According to r²SCAN+U, rhombohedral TmNi₂SbO₆ (R3) has a total mag. moment w/o 4f contribution of 0.00 μB per formula unit.
According to r²SCAN+U, T′-phase praseodymium cuprate has a total mag. moment w/o 4f contribution of 0.00 μB per formula unit.
At the DFT (r2SCAN) level, hexagonal perovskite Ba₃ErRu₂O₉ shows a total mag. moment w/o 4f contribution of 0.00 μB per formula unit.
At the DFT (r2SCAN) level, monoclinic Er₂Fe₂Si₂C (C2/m) shows a total mag. moment w/o 4f contribution of 0.00 μB per formula unit.